DFT results

| crystal | space group | case | functional | remark | result |
|---|---|---|---|---|---|
| MnAl2TeO8 | Cmmm | - | r2SCAN+U | - | B/G ratio 1.59; longitudinal elastic wave velocity (vl) 8.77 km/s; sound velocity vT (shear mode) 5.12 km/s; Debye sound velocity vD 5.68 km/s; Debye temperature θD 796 K; glass limit of κ_lat 2.3 W/(m·K) |
| intermetallic Ir2MoIn | P4/mmm | - | r2SCAN | - | average Ir Bader charge -0.85 e; average Mo Bader charge 1.00 e; average In Bader charge 0.69 e |
| RbHgF4 | C2/c | - | r2SCAN shifted to the HSE06 gap | - | refractive index n (λ → ∞) 1.71; optical permittivity ε_opt 2.92; index of refraction n for 589 nm light 1.93; long-wavelength refractive-index anisotropy 0.365; birefringence at 589 nm 0.700; energy at which direct absorption first reaches 1 per micrometre 2.32 eV |
| Mn0.25Sc0.75B2 | P6/mmm | randomly mixed alloy | r2SCAN | - | average magnitude of the local Mn spin moment (atomic spheres) 3.29 μB |
| intermetallic Ba4GaSn3 | Pmm2 | - | r2SCAN | - | formation energy per atom -0.75 eV/atom |
| Sr4Ir2Ga3 | C2/m | - | r2SCAN | - | average volume per atom 26.7 Å^3/atom |
| Fm-3m LaSe(100) on Pbcn AlTaO4(001) | - | - | r2SCAN+rVV10 | - | shortest film–substrate distance 2.34 Å; interface dipole (ID) -2.00 eV |
| intermetallic Gd2Co7 | R-3m | - | r2SCAN | - | shortest Co–Co distance 2.35 Å; shortest Gd–Co distance 2.91 Å |
| intermetallic La3Fe7Al2 | R-3m | - | r2SCAN | - | g(EF) 0.72 per eV per atom |
| intermetallic Pd3In | Pm-3m | - | r2SCAN | - | incompressibility 161 GPa |
| intermetallic CaPtAu2 | P4/mmm | - | r2SCAN | - | average volume of calcium atoms by Bader partitioning 11.1 Å^3; average volume of platinum atoms by Bader partitioning 21.0 Å^3; average volume of gold atoms by Bader partitioning 20.5 Å^3 |
| Fe4Al3GaGe4 (iron aluminum gallium germanide) | I4mm | - | LAK | doubtful: it includes the strain energy of another functional's geometry | formation energy per atom 0.18 eV/atom |